DFT results

formula  symmetry  functional  result
Au1 In1 S1 Se1  I212121  MACE-MPA-0 (machine-learned potential)  volume of the conventional unit cell 423.7 Å³; number of formula units Z 4
Pb1 Ta2  I4/mmm  MACE-MPA-0 (machine-learned potential)  volume of the conventional unit cell (6 atoms) 117.2 Å³; volume per atom 19.53 Å³
Ga1 Ge1 Sr2  P21/m  r2SCAN meta-GGA  volume of the conventional unit cell (Z = 2) 238.9 Å³
AlInO3  P63/mmc  MACE-MPA-0 (machine-learned potential)  volume of the conventional unit cell (10 atoms) 112.3 Å³
Y2NiSi2  C2/m  r2SCAN meta-GGA  volume of the conventional unit cell 378.0 Å³; number of formula units Z 4
ordered Hf0.5Zr0.5O2  Cmmm  SevenNet-l3i5+D3(BJ) (machine-learned potential)  volume of the conventional unit cell (12 atoms) 154.3 Å³
α-Cr  -  r2SCAN meta-GGA  volume of the conventional unit cell 22.41 Å³; number of atoms in the cell 2
Co1 Nb1 Si1  R-3m  GGA-PBEsol  volume of the conventional unit cell (hexagonal axes) 268.2 Å³; number of atoms in the cell 18; volume per atom 14.90 Å³
Mo1 O6 Sn3  P21  r²SCAN+rVV10  volume of the conventional unit cell (Z = 2) 316.0 Å³; volume per atom 15.80 Å³
Ca1 O6 Sr1 Ti2  Cmcm  r2SCAN meta-GGA  volume of the conventional unit cell 462.4 Å³; number of formula units Z 4; volume per atom 11.56 Å³
Co2 Ga1 Os2  Cm  GGA-PBEsol  volume of the conventional unit cell 123.5 Å³; number of formula units Z 2
cubic HgF2  -  r²SCAN+rVV10  volume of the conventional unit cell (12 atoms) 168.2 Å³